First-principles data

compound, method, remark, result
film of PdTe2 (0001) on CuInO2 (11-20), r²SCAN+rVV10, this method failed a lab check: work of separation, work of separation 0.81 J/m²
film of ZrCl2 (0001) on Si2N2O (010), r²SCAN+rVV10, -, work of separation 0.23 J/m²; shortest distance across 3.10 Å; interface dipole -0.27 eV
film of ZnF2 (100) on MgSb2O6 (100), r²SCAN+rVV10, -, work of separation 2.27 J/m²; shortest distance across 1.92 Å; interface dipole -0.367 eV
film of Os (10-11) on AgCd2GaS4 (010), r²SCAN+rVV10, this method failed a lab check: work of separation, work of separation 1.97 J/m²